Computed values

We ran DFT-r2SCAN on tetragonal MnPtCu2 (space group I4/mmm) and found that its conventional cell volume (8 atoms) is 105.9 Å³ and its volume per atom is 13.23 Å³. When ZrSiO4 (space group F-43m) is calculated with MACE-MPA-0 (machine-learned potential), the cell volume (24 atoms) is 579.1 Å³. We ran DFT-HSE06 on Li2GeO3 (space group Cmc21) and found that its cell volume is 254.9 Å³ and its number of atoms in the cell is 24. We ran HISS on tetragonal Ta3Ni2 (space group I4/mmm) and found that its volume of the unit cell is 150.1 Å³, its number of atoms in the cell is 10 and its volume per atom is 15.01 Å³. When monoclinic NiTi2Te4 (space group P2_1/m) is calculated with DFT-r2SCAN, the volume of the conventional unit cell is 341.5 Å³ and the number of formula units Z is 2. When rhombohedral carbon (C) (space group R-3m) is calculated with BEEF-vdW, the unit-cell volume (hexagonal axes, 12 atoms) is 116.7 Å³. When tetragonal Ba4Ge3O10 (space group I4/mmm) is calculated with DFT-r2SCAN, the conventional cell volume is 448.2 Å³ and the number of atoms in the cell is 34. When monoclinic PbB2SeS3 (space group C2) is calculated with DFT-PBEsol, the conventional cell volume (14 atoms) is 271.8 Å³. When trigonal V2Re7 (space group P-3m1) is calculated with DFT-HSE06, the cell volume (9 atoms) is 128.5 Å³. When trigonal SrBi2O6 (space group P-31m) is calculated with DFT-r2SCAN, the volume of the unit cell (9 atoms) is 144.3 Å³ and the volume per atom is 16.03 Å³. When tetragonal SrCuSeF (space group P4/nmm) is calculated with PET-MAD-S 1.6 (machine-learned potential), the conventional cell volume is 145.5 Å³, the number of atoms in the cell is 8 and the volume per atom is 18.19 Å³. We ran PBE+D3(BJ) on tetragonal Al3SbAs2 (space group I-4m2) and found that its conventional cell volume is 297.4 Å³ and its number of atoms in the cell is 12. When Li2AtBr (space group P3m1) is calculated with r2SCAN+rVV10, the unit cell volume (4 atoms) is 119.0 Å³. When tetragonal CaZnBi2 (space group P4/nmm) is calculated with r2SCAN+rVV10, the cell volume V (Z = 2) is 216.5 Å³. We ran PET-OMAD-S (machine-learned potential) on tetragonal MgLa6In (space group P4/mmm) and found that its conventional cell volume (Z = 1) is 249.8 Å³. When L12 titanium trialuminide is calculated with EAM (force field), the conventional cell volume is 66.45 Å³, the number of formula units Z is 1 and the volume per atom is 16.61 Å³. We ran r2SCAN0 on tetragonal tribarium silicate (Ba3SiO5) (space group I4/mcm) and found that its cell volume is 592.9 Å³ and its number of formula units Z is 4. We ran PW91 on orthorhombic lithium metasilicate (Li2SiO3) (space group Cmc2_1) and found that its unit cell volume is 243.8 Å³, its number of atoms in the cell is 24 and its volume per atom is 10.16 Å³. When rhombohedral CuTaO3 (space group R-3c) is calculated with MACE-MPA-0 (machine-learned potential), the cell volume V (hexagonal axes) is 341.4 Å³ and the number of formula units Z is 6. We ran SevenNet-l3i5 (machine-learned potential) on orthorhombic PdNiSi2 (space group Pmm2) (remark: doubtful: it relaxed to a cell whose proportions differ from the given one's by over 8%) and found that its cell volume V is 51.63 Å³ and its number of formula units Z is 1. We ran DFT-PBEsol on hexagonal Ta3Te4 (space group P6_3/m) and found that its unit cell volume is 350.0 Å³ and its number of formula units Z is 2. When V4NbC4 (space group I4/m) is calculated with DFT-PBEsol, the conventional cell volume is 181.8 Å³, the number of atoms in the cell is 18 and the volume per atom is 10.10 Å³. We ran DFT-PBEsol on orthorhombic strontium peroxide (SrO2) (space group Immm) and found that its unit-cell volume (Z = 2) is 89.96 Å³ and its volume per atom is 14.99 Å³. We ran DFT-r2SCAN on Si6CSn2Ge3 (space group C2) and found that its volume of the conventional unit cell is 495.7 Å³ and its number of atoms in the cell is 24.